Calculated properties

r²SCAN + SOC run on VYO3 in Imma finished: orbital magnetic moment of vanadium with spins along the a axis = -0.034 μB, vanadium orbital moment m_orb for S ∥ c = -0.031 μB
r²SCAN + SOC run on Fr2VCl5 in P4/mmm finished: vanadium orbital moment m_orb for S ∥ c = -0.005 μB, orbital magnetic moment of vanadium with spins along the a axis = -0.031 μB
r²SCAN + SOC run on CuNi in P-3m1 finished: nickel orbital moment m_orb for S ∥ c = 0.045 μB, orbital magnetic moment of nickel with spins along the a axis = 0.049 μB
r²SCAN + SOC run on AlHfFe2 in P4/mmm finished: iron orbital moment m_orb for S ∥ c = 0.069 μB, orbital magnetic moment of iron with spins along the a axis = 0.039 μB
r²SCAN + SOC run on hcp Co in P63/mmc finished: cobalt orbital moment m_orb for S ∥ c = 0.083 μB, orbital magnetic moment of cobalt with spins along the a axis = 0.079 μB
r²SCAN + SOC run on RuNiLi4O6 in C2 finished: orbital magnetic moment of nickel with spins along [0.51 0 1] = 0.048 μB, orbital magnetic moment of ruthenium with spins along [0.51 0 1] = -0.016 μB, Ni orbital moment for magnetization along the b axis = 0.051 μB, Ru orbital moment for magnetization along the b axis = -0.013 μB
r²SCAN + SOC run on RuCo2Zr3 in P4/mmm finished: cobalt orbital moment m_orb for S ∥ c = 0.052 μB, ruthenium orbital moment m_orb for S ∥ c = 0.003 μB, orbital magnetic moment of cobalt with spins along the a axis = 0.051 μB, orbital magnetic moment of ruthenium with spins along the a axis = -0.001 μB
r²SCAN + SOC run on FeAgCs2Cl6 double perovskite finished: silver orbital moment m_orb for S ∥ c = 0.005 μB, orbital magnetic moment of silver with spins along the a axis = 0.001 μB